Q: What does r²SCAN+rVV10 give for InIBr (space group C2)?
A: The unit cell volume (12 atoms) is 477.2 Å³.

Q: What does PBEsol give for TiSnS4 (space group Imma)?
A: The unit cell volume is 507.3 Å³ and the number of atoms in the cell is 24.